DFT results

terbium thorium nitride Tb3ThN4 (Cmmm) / r2SCAN meta-GGA / ρ_calc 10.20 g/cm^3 / E_hull (compound itself excluded from the hull) 9 meV/atom / density of states at the Fermi level 0.17 per eV per atom
intermetallic Sr2MnPt4Ga3 (P-4m2) / r2SCAN meta-GGA / ρ_calc 10.3 g/cm^3
iron aluminum silicide Fe3Al2Si (P-3m1) / r2SCAN meta-GGA / ρ_calc 6.17 g/cm^3
scandium titanium nitride ScTi3N4 (Cmmm) / r2SCAN meta-GGA / ρ_calc 5.14 g/cm^3 / E_hull (compound itself excluded from the hull) 11 meV/atom / E_coh 6.65 eV atom⁻¹ / density of states at the Fermi level 0.38 per eV per atom
Al4Se3SCl4 (P3m1) / HSE06+D3 / ρ_calc 2.763 g/cm^3 / average nearest-neighbor distance 2.183 Å / cell parameter a 7.482 Å / unit cell dimension c 6.431 Å / average distance from S to its 3 nearest neighbors 2.313 Å / average distance from Se to its 3 nearest neighbors 2.426 Å
cesium sulfide CsS (P-6m2) / r2SCAN meta-GGA / ρ_calc 3.454 g/cm^3 / average nearest-neighbor distance 2.847 Å / cell parameter a 5.603 Å / unit cell dimension c 5.835 Å / average Cs-site bond length (6 nearest neighbors) 3.567 Å [experiment: CsS (Immm): density 3.83 g/cm³]
intermetallic PtIn (P63/mmc) / revTPSS / ρ_calc 12.92 g/cm^3 / density of states at the Fermi level 0.30 per eV per atom
amorphous 44.4La2O3·26.5Al2O3·29.1ZrO2 / r²SCAN+rVV10 (remark: a learned potential made the glass) / volumetric mass density 5.299 g/cm^3 / modulus of elasticity in tension 91.589 GPa / average cation coordination number 5.784 / average nearest-neighbor bond length 2.258 Å / formation energy -3.578 eV atom⁻¹
CuDy3SiS7 (P63) / r²SCANh / ρ_calc 5.58 g/cm^3 / E_hull (compound itself excluded from the hull) -34 meV/atom [experiment: density 5.591 g/cm³ (hexagonal, calculated from X-ray cell)]
Bi2Zn3Ca3SbH3 (R3) / r2SCAN meta-GGA / ρ_calc 5.843 g/cm^3 / average nearest-neighbor distance 2.131 Å / cell parameter a 7.603 Å / unit cell dimension c 14.63 Å / average distance from Sb to its 3 nearest neighbors 2.617 Å / average distance from Bi to its 3 nearest neighbors 2.695 Å
a-Si19Sb20Se39.6S21.4 / a learned potential / volumetric mass density 3.591 g/cm^3 / atomic density 31.872 atoms/nm³ / ⟨CN⟩ 2.629
Au4Ag2Sn3 (C2/m) / DFT (PBEsol) / ρ_calc 12.76 g/cm^3 / average nearest-neighbor distance 2.781 Å / cell parameter a 9.141 Å / b lattice parameter 3.433 Å / unit cell dimension c 11.53 Å / lattice angle β of the conventional cell 101.9 degrees
CrAu8Cs8I15Br8 (P1) / r²SCAN+rVV10 / ρ_calc 5.69 g/cm^3 / E_hull (compound itself excluded from the hull) 91 meV/atom / E_coh 2.73 eV atom⁻¹ / density of states at the Fermi level 0.16 per eV per atom
Ba2ScNbS6 (R-3m) / r2SCAN meta-GGA / ρ_calc 4.09 g/cm^3
Ga3SiCN3 (Pm) / r²SCAN+rVV10 / ρ_calc 5.51 g/cm^3 / E_hull (compound itself excluded from the hull) 42 meV/atom / E_coh 5.15 eV atom⁻¹
FeCo2 (P4/mmm) / r2SCAN meta-GGA / ρ_calc 8.54 g/cm^3 / E_hull (compound itself excluded from the hull) 11 meV/atom / E_coh 4.84 eV atom⁻¹ / density of states at the Fermi level 0.72 per eV per atom
intermetallic BaSr3Zn4Sn19 (R3m) / r2SCAN meta-GGA / ρ_calc 5.87 g/cm^3 / E_hull (compound itself excluded from the hull) 47 meV/atom / E_coh 3.04 eV atom⁻¹
CaFeIn (Imma) / r2SCAN meta-GGA / ρ_calc 5.02 g/cm^3 / E_hull (compound itself excluded from the hull) 53 meV/atom / E_coh 3.39 eV atom⁻¹ / density of states at the Fermi level 0.53 per eV per atom
intermetallic IrGa2 (Cmcm) / r²SCAN+rVV10 / ρ_calc 12.11 g/cm^3 / E_hull (compound itself excluded from the hull) -5 meV/atom / E_coh 5.05 eV atom⁻¹ / density of states at the Fermi level 0.17 per eV per atom
a-Si33Se67 / r²SCAN+rVV10 (remark: a learned potential made the glass) / density d 3.25 g/cm^3
intermetallic La3Ni2In7 (Cmmm) / r2SCAN meta-GGA / ρ_calc 7.43 g/cm^3 / E_hull (compound itself excluded from the hull) 21 meV/atom / E_coh 3.70 eV atom⁻¹ / density of states at the Fermi level 0.57 per eV per atom
WReIrB6 (Ama2) / r2SCAN meta-GGA / ρ_calc 12.56 g/cm^3 / E_hull (compound itself excluded from the hull) 3 meV/atom / E_coh 6.99 eV atom⁻¹ / density of states at the Fermi level 0.19 per eV per atom
cubic NbSrO3 / r2SCAN meta-GGA / ρ_calc 5.76 g/cm^3 / E_hull (compound itself excluded from the hull) 4 meV/atom / E_coh 6.44 eV atom⁻¹ / density of states at the Fermi level 0.24 per eV per atom
Sr2Si5N8 (Pmn21) / r2SCAN meta-GGA / ρ_calc 3.90 g/cm^3 / E_hull (compound itself excluded from the hull) -48 meV/atom / E_coh 5.74 eV atom⁻¹